Computed values

At the r²SCAN level, RbF3 (P212121) shows an electron effective mass for density of states calculations of 29 m_e, an effective conduction band density of states (300 K) of 3.9e+21 cm^-3, an energy separation between the two lowest conduction bands of 0.00 eV, a mh* of 25 m_e, a mh* (DOS) of 19 m_e and a Nv at 300 K of 2.1e+21 cm^-3.